When MgNb4Fe5Sb5 (No. 82) is calculated with r²SCAN, the unit cell volume (Z = 2) is 537.3 Å³.
We ran PBE+U on Eu2Au2In (No. 127) and found that its volume of the conventional unit cell is 277.2 Å³ and its number of formula units Z is 2.
When CrPd3 (No. 221) is calculated with r²SCAN, the unit cell volume is 58.91 Å³ and the number of formula units Z is 1.
We ran PET-OMAD-S+D3(BJ) (machine-learned potential) on ordered Cd0.5Hg0.5I2 (No. 115) and found that its conventional cell volume (6 atoms) is 219.8 Å³ and its volume per atom is 36.63 Å³.